{"compound": "Co2Ge2La", "space_group": "I4/mmm", "method": "PBEsol+DMFT", "electronic heat capacity coefficient γ [mJ/(mol K²)]": 12.080}